Calculated properties

With Meep, on r2SCAN, we obtain for Sr3CaPd (space group Cm) a contrast of the mask's dense lines of 96.4 % and a mask's difference in best focus between two pitches of 15.8 nm. Calculations on MgNbN2 (space group R-3m) with Meep, on r2SCAN yield a contrast of the mask's dense lines of 99.4 % and a mask's difference in best focus between two pitches of 14.6 nm.